First-principles data

yttrium nickel antimonide (YNi2Sb2) (P4/nmm) | DFT-r2SCAN | states at Fermi level with spin-orbit coupling: 0.39 per eV per atom
C18H14Cl4N2O6 (P-1) | r2SCAN+rVV10 | bulk modulus: 20 GPa
NaSiB3 (Pnma) | DFT-r2SCAN | net magnetic moment: 0.00 μB per atom
Ba3MgSi2O8 (P-3), at 300 K | DFT-r2SCAN | frequency below which heat is carried (90%): 399 cm-1
Sr-Au-Zn-Sn compound Sr2AuZnSn2 (P-6m2) | DFT-r2SCAN | bulk modulus: 46 GPa
La-Mg-Pt-Zn compound La2MgPt2Zn3 (Cm) | DFT-r2SCAN | electrons per atom (filled shells, La 5d): 2.6 | band centre from the Fermi level (filled shells, La 5d): -2.53 eV | electrons per atom (filled shells, La 4f): 0.2 | band centre from the Fermi level (filled shells, La 4f): -1.91 eV | electrons per atom (filled shells, Pt 5d): 9.2 | band centre from the Fermi level (filled shells, Pt 5d): -3.56 eV
cobalt oxide (CoO2) (C2/m) | r2SCAN+U+rVV10 | mean Bader basin volume (Co): 6.7 Å³ | mean Bader basin volume (O): 11.5 Å³
calcium bismuth oxide (CaBi2O6) (P-31m) | PBEsol+D3(BJ) | lowest optical phonon at the zone centre (negative if imaginary): 52.29 cm⁻¹
copper platinum bromide (Cu2PtBr6) (R-3) | r2SCAN+rVV10 | electron mass (in the ab plane): 1.2 m_e | electron mass (along c): 1.5 m_e
Zr-Cu-In compound ZrCu9In2 (R-3m) | DFT-r2SCAN | colour CIELAB (L*): 85 | colour CIELAB (a*): -2 | colour CIELAB (b*): 6 | colour CIELAB (C*): 6
zinc molybdenum oxide (ZnMoO3) (R3c) | WC | density of states within about 0.2 eV of the Fermi level: 0.535 states/eV per atom
calcium scandium molybdenum oxide (CaSc2MoO6) (P1) | r2SCAN+U | hole mass (at 23° from [101]): 11 m_e | hole mass (at 15° from b): 23 m_e | hole mass (at 5° from [10−1]): 29 m_e
lithium calcium nitride (LiCaN) (Pnma) | DFT-r2SCAN | rms displacement along one axis at 0 K (Li): 0.081 Å | rms displacement along one axis at 0 K (Ca): 0.047 Å | rms displacement along one axis at 0 K (N): 0.061 Å
W-Rh-Pt compound WRhPt (Imm2) | DFT-r2SCAN | field gradient Vzz (W): 3.30 ×10²¹ V/m² | field gradient Vzz (Rh): 3.92 ×10²¹ V/m² | field gradient's asymmetry (Rh): 0.91
Ti3Ni2Rh2 (C2/m) | DFT-r2SCAN | field gradient Vzz (Ni): -1.26 ×10²¹ V/m² | field gradient's asymmetry (Ni): 0.82 | quadrupole coupling size (Ni): 4.94 MHz | highest NQR line (Ni): 2.74 MHz | field gradient Vzz (Rh): -8.40 ×10²¹ V/m² | field gradient's asymmetry (Rh): 0.47
tetragonal Sr2ZnMoO6, Zn-on-Mo antisite defect, in the growth that favours it most | r2SCAN with HSE06 band edges | formation energy with Fermi level at valence band top (charge -4): 11.63 eV